[vdW-DF3-opt2] Hf2ZnGa (Fm-3m): unit cell volume (Z = 4) = 282.6 Å³, volume per atom = 17.66 Å³
[LDA] stannite ZnCu2GeSe4: unit cell volume = 344.1 Å³, number of formula units Z = 2
[GGA-PBEsol] SnCuPdCo (P3m1): unit cell volume = 63.33 Å³, number of atoms in the cell = 4
[GGA-PBE] LaCaIO6 (P-31c): unit cell volume (18 atoms) = 272.7 Å³
[r²SCAN+rVV10] AgRh2Y3 (P4/mmm): unit cell volume (Z = 1) = 126.3 Å³
[MACE-MPA-0 (machine-learned potential)] Sc2Te3 (Fddd): unit cell volume = 2462 Å³, number of formula units Z = 16
[r²SCAN] RhBiO3 (R3c): unit cell volume (hexagonal axes) = 371.4 Å³, number of formula units Z = 6
[r²SCAN+U] Fe2O5As (I4_1md): unit cell volume = 390.1 Å³, number of atoms in the cell = 32
[MACE-MPA-0 (machine-learned potential)] cinnabar HgTe: unit cell volume (Z = 3) = 200.3 Å³, volume per atom = 33.38 Å³
[r²SCAN+rVV10] PdY (Cmcm): unit cell volume (8 atoms) = 175.9 Å³
[WC] α-Sn: unit cell volume = 283.5 Å³, number of atoms in the cell = 8, volume per atom = 35.43 Å³
[r²SCAN+D3(BJ)-ATM] Rb2TiF5 (Immm): unit cell volume (16 atoms) = 295.8 Å³
[r²SCAN] Sn2RhRu3Fe2 (Pn-3m): unit cell volume = 237.4 Å³, number of atoms in the cell = 16
[r²SCAN] NpBa2TlO6 (C2/m): unit cell volume (20 atoms) = 367.4 Å³, volume per atom = 18.37 Å³
[GGA-PBEsol] VAsTe (Immm): unit cell volume = 222.9 Å³, number of atoms in the cell = 12
[r²SCAN] In5Ag2Sr (Immm): unit cell volume (Z = 2) = 402.2 Å³
[r²SCAN+rVV10] CuLaTeS (P2_1/c): unit cell volume = 373.0 Å³, number of atoms in the cell = 16
[r²SCAN] half-Heusler ScPtSb (F-43m): unit cell volume (Z = 4) = 256.3 Å³
[r²SCAN] Rh2FeS4 (P-1): unit cell volume = 116.8 Å³, number of formula units Z = 1
[PET-OMat-S (machine-learned potential)] CdLiPS4 (I-4): unit cell volume = 340.2 Å³, number of formula units Z = 2
[r²SCANh] Hf2SrBa2O7 (I4/mmm): unit cell volume = 370.8 Å³, number of atoms in the cell = 24, volume per atom = 15.45 Å³
[r²SCAN+rVV10] C18H14BrNO2 (P-1): unit cell volume (72 atoms) = 719.3 Å³
[r²SCAN] MoTa2 (P4/mmm): unit cell volume = 102.6 Å³, number of formula units Z = 2
[r²SCAN] Ti2Bi2O7 (P4_12_12): unit cell volume (Z = 4) = 566.3 Å³, volume per atom = 12.87 Å³